Simulation summary

r2SCAN+rVV10, from the optical spectrum run on barium palladium arsenide (BaPd2As2) (space group P4/mmm) finished: conduction-electron plasma energy = 4.27 eV
r2SCAN+rVV10, from the optical spectrum run on Ac2BaTe2Se (space group Immm) finished: conduction-electron plasma energy = 4.02 eV
r2SCAN, from the optical spectrum run on HfTa12O29 (space group I-4m2) finished: conduction-electron plasma energy = 3.28 eV
r2SCAN, from the optical spectrum run on lithium magnesium palladium germanide (Li3MgPd2Ge2) (space group P-4m2) finished: conduction-electron plasma energy = 6.78 eV
PBEsol, from the optical spectrum run on Sn2Sb12P7 (space group P-3), wavelength: 633, thickness: 10 finished: conduction-electron plasma energy = 4.49 eV
r2SCAN, from the optical spectrum run on yttrium copper arsenide (YCuAs2) (space group P4/nmm) finished: conduction-electron plasma energy = 5.31 eV
r2SCAN+rVV10, from the optical spectrum run on thallium copper telluride (TlCu4Te4) (space group C2/m) finished: conduction-electron plasma energy = 3.83 eV
r2SCAN+rVV10, from the optical spectrum run on Pd2Cu2Cd3Sn intermetallic (space group R-3m) finished: conduction-electron plasma energy = 7.80 eV
r2SCAN, from the optical spectrum run on scandium beryllium phosphide (ScBe2P2) (space group P-3m1) finished: conduction-electron plasma energy = 4.60 eV
r2SCAN, from the optical spectrum run on MnIrGa intermetallic (space group I-4m2) finished: conduction-electron plasma energy = 2.69 eV
r2SCAN, from the optical spectrum run on praseodymium palladium silicide (PrPdSi3) (space group I4mm) finished: conduction-electron plasma energy = 4.99 eV
r2SCAN, from the optical spectrum run on ScGa3Al2 (space group P4mm) finished: conduction-electron plasma energy = 5.62 eV
PBEsol, from the optical spectrum run on BaRh2Al2 (space group I4/mmm), wavelength: 633, thickness: 10 finished: conduction-electron plasma energy = 4.69 eV
r2SCAN+D4, from the optical spectrum run on 1T-titanium ditelluride (space group P-3m1) finished: conduction-electron plasma energy = 2.62 eV
PBEsol, from the optical spectrum run on nickel palladium antimonide (NiPdSb2) (space group P-3m1), wavelength: 300, thickness: 10 finished: conduction-electron plasma energy = 5.91 eV
PBEsol, from the optical spectrum run on ZnSi5P4 (space group I4/m), wavelength: 532, thickness: 10 finished: conduction-electron plasma energy = 6.30 eV
r2SCAN, from the optical spectrum run on YPt2Al2 intermetallic (space group P4/nmm) finished: conduction-electron plasma energy = 4.16 eV
r2SCAN+rVV10, from the optical spectrum run on potassium titanium tantalum sulfide (KTi2TaS6) (space group P-31m) finished: conduction-electron plasma energy = 3.03 eV
r2SCAN, from the optical spectrum run on PbMo2O6 (space group P4/mmm) finished: conduction-electron plasma energy = 4.24 eV
PBEsol, from the optical spectrum run on barium thorium sulfide (Ba2ThS3) (space group P-3m1), wavelength: 633, thickness: 200 finished: conduction-electron plasma energy = 2.30 eV
r2SCAN+rVV10, from the optical spectrum run on BaSnGeH (space group P4/nmm) finished: conduction-electron plasma energy = 4.78 eV
r2SCAN, from the optical spectrum run on Pd2SbTe (space group P-6m2) finished: conduction-electron plasma energy = 5.53 eV
r2SCAN, from the optical spectrum run on MgCu2Ga intermetallic (space group Fm-3m) finished: conduction-electron plasma energy = 7.94 eV
r2SCAN, from the optical spectrum run on platinum zinc germanide (PtZnGe) (space group F-43m) finished: conduction-electron plasma energy = 7.91 eV
r2SCAN+rVV10, from the optical spectrum run on yttrium cobalt telluride (Y2CoTe6) (space group Amm2) finished: conduction-electron plasma energy = 4.34 eV
r2SCAN+rVV10, from the optical spectrum run on Hg2CdSbF6 (space group P-31m) finished: conduction-electron plasma energy = 5.02 eV
r2SCAN, from the optical spectrum run on SrPt (space group P63/mmc) finished: conduction-electron plasma energy = 3.44 eV